{"formula": "Y3NiZn2Al3", "sg": "P-62m", "case": "-2% uniaxial strain along [0001]", "xc": "DFT (r2SCAN)", "length of lattice vector a [Å]": 7.053, "unit-cell edge length c [Å]": 4.060, "mass density [g/cm^3]": 5.099, "average nearest-neighbour interatomic distance [Å]": 2.719, "shortest Zn nearest-neighbour distance [Å]": 2.805, "maximum distance from Zn to its first-shell neighbors [Å]": 2.955}